Simulation summary

Compound	Symmetry	Theory	Result
NdRbS2	R-3m	DFT-PBEsol	unit cell volume (hexagonal axes, Z = 3) 336.1 Å³
Ag4Pd3Sr2	Fmmm	DFT-HSE06	conventional cell volume 749.9 Å³; number of atoms in the cell 36
β-silicon nitride	-	MACE-MPA-0 (machine-learned potential)	conventional cell volume 148.2 Å³; number of atoms in the cell 14
AgAu3Te2Y4	Imm2	MACE-MPA-0 (machine-learned potential)	unit cell volume (Z = 2) 539.6 Å³
3R-molybdenum diselenide	-	r2SCAN+D4	unit cell volume (hexagonal axes, 9 atoms) 187.2 Å³; volume per atom 20.80 Å³
Ge2Pb3Sn2	R3m	PET-OMAD-S (machine-learned potential)	volume of the conventional unit cell (hexagonal axes) 1420 Å³; number of atoms in the cell 42
INaNi2O6	R3	r2SCAN+U	unit-cell volume (hexagonal axes, 30 atoms) 333.9 Å³
In3LiSb2Te2	P-4m2	optB86b-vdW	conventional cell volume 274.4 Å³; number of atoms in the cell 8
BaPd5Ga2	Immm	DFT-r2SCAN	unit-cell volume (Z = 2) 296.6 Å³; volume per atom 18.54 Å³
MgRu4Sn3	I4/mmm	DFT-r2SCAN	unit cell volume (16 atoms) 254.9 Å³
alpha-samarium	-	vdW-DF2	volume of the unit cell (hexagonal axes) 322.4 Å³; number of atoms in the cell 9
S2Sc2Se	Immm	rev-vdW-DF2	cell volume V (Z = 2) 223.3 Å³
Hg2STe	P3m1	DFT-PBEsol	volume of the conventional unit cell 119.7 Å³; number of formula units Z 1
AuNiPdSn	P3m1	DFT-PBEsol	volume of the conventional unit cell 70.76 Å³; number of atoms in the cell 4
α-PdTi	-	DFT-PBEsol	unit-cell volume 60.28 Å³; number of formula units Z 2; volume per atom 15.07 Å³
CuS3ScSn	P2_1/m	DFT-r2SCAN	unit cell volume 240.8 Å³; number of formula units Z 2